DFT results

compound; symmetry; method; result
Mg2PtO4; I-42d; r2SCAN; volume of the conventional unit cell (Z = 16) 1240 Å³
Li8Mg4Hg3CdP8; P-4; r2SCAN; "volume of the conventional unit cell 441.6 Å³; number of formula units Z 1"
MgAc2O4; I4/mmm; sX-LDA; volume of the conventional unit cell (Z = 2) 193.2 Å³
2H-LiTaS2; P63/mmc; r2SCAN; "volume of the conventional unit cell (8 atoms) 125.4 Å³; volume per atom 15.67 Å³"
Zr3Se; I-4; PET-OMat-S (machine-learned potential); volume of the conventional unit cell (Z = 8) 665.6 Å³
BaEuFe2O5; P4/mmm; r²SCAN+U; "volume of the conventional unit cell 118.4 Å³; number of atoms in the cell 9"
ordered Ti0.5Zr0.5; I4/mmm; PET-OMAD-S (machine-learned potential); volume of the conventional unit cell (16 atoms) 307.6 Å³
BaCuN; C2/c; r2SCAN; "volume of the conventional unit cell 743.4 Å³; number of atoms in the cell 36"
Hf2V3Ni; R-3m; r2SCAN; "volume of the conventional unit cell (hexagonal axes) 279.1 Å³; number of atoms in the cell 18"
Hf3Zr3VBi2; P-62m; PET-OMat-S (machine-learned potential); volume of the conventional unit cell (9 atoms) 204.0 Å³
Y2Au5F21; P2/c; r2SCAN; volume of the conventional unit cell (56 atoms) 850.6 Å³
Ta2VSiC4; P3m1; r2SCAN; "volume of the conventional unit cell 100.6 Å³; number of atoms in the cell 8; volume per atom 12.57 Å³"
Co8MnRh15S32; R-3m; r2SCAN; volume of the conventional unit cell (hexagonal axes, 168 atoms) 2844 Å³
HgZn2Te3; Imm2; PBEsol; "volume of the conventional unit cell 358.7 Å³; number of formula units Z 2; volume per atom 29.89 Å³"
RbCrSe2; C2/c; r2SCAN; volume of the conventional unit cell (Z = 4) 503.9 Å³
NaLaAuAs; F-43m; SCAN; volume of the conventional unit cell (Z = 4) 383.8 Å³